O2Pd2H3F12 in P-1; r²SCAN+rVV10; net magnetization: 0.054 T
manganese(III) oxide in R-3; r²SCAN+U; net magnetization: 1.72 T
Zn2CrV3O8 in R-3; r²SCAN+U; net magnetization: 0.24 T
FeCo2 in P4/mmm; DFT (r2SCAN); net magnetization: 2.29 T; spin polarisation P(E_F): -63 %